Simulation summary

Calculations on tetragonal Y2Pd4ZnSi3 in P-4m2 with r²SCAN yield a free-carrier plasma energy without interband screening of 4.63 eV, a smallest eigenvalue of the unscreened plasma frequency tensor of 3.69 eV, a lowest plasmon excitation energy of 15.41 eV, a LSPR quality factor −ε′/ε″ (λ = 633 nm) of 0.53, an αs (opaque sample) of 37 % and a VLT (10 nm film) of 41 %. With MS2, we obtain for tetragonal Hf6Ga2B in P4/mmm (remark: doubtful: it includes the strain energy of another functional's geometry) a formation energy from the elements of -0.29 eV per atom. With PBEsol+DMFT, we obtain for tetragonal Hf4NbC4 in I4/m ((001) in-plane biaxial strain of -2%) a maximum long-time d-shell magnetic moment in the paramagnetic phase of 0.147 Bohr magnetons, a largest unscreened (instantaneous) d-shell local moment of 1.671 Bohr magnetons and a ratio of the quasiparticle effective mass to the band mass of 1.056. With r2SCAN+U, we obtain for quadruple perovskite CaCu3Mn4O12 in Im-3 an rms atomic displacement of calcium per Cartesian direction at 298 K of 0.071 angstrom, an rms atomic displacement of copper per Cartesian direction at 298 K of 0.063 angstrom, an rms atomic displacement of manganese per Cartesian direction at 298 K of 0.050 angstrom and an rms atomic displacement of oxygen per Cartesian direction at 298 K of 0.068 angstrom. Calculations on Sc5NbN6 in C2/m with r²SCAN yield a formation energy from the elements of -2.05 eV per atom. Calculations on cubic Fr2TlGaCl6 in Fm-3m with r2SCAN+rVV10 yield a calculated band gap of 2.78 eV. Calculations on GdLaON in P2/m with HSE06 yield a density of states within about 0.4 eV of the Fermi energy of 0.219 states/eV per atom, a spin polarization ratio near the Fermi energy of 1.03 % and a maximum spin magnetic moment on a single atom of 6.986 Bohr magnetons. With r2SCAN+rVV10, we obtain for monoclinic AgGaP2S6 in C2 a C44 of 6.8 GPa, a C55 of 7.6 GPa, a C66 of 36.0 GPa, a C15 of 1.0 GPa, a C25 of -1.4 GPa and a C35 of -0.3 GPa.